First-principles data

1. Na3Ce2NpS6 in C2/m: r2SCAN cell volume (24 atoms) 591.1 Å³
2. AuBiO2 in P3m1: PBEsol cell volume 69.28 Å³, number of atoms in the cell 4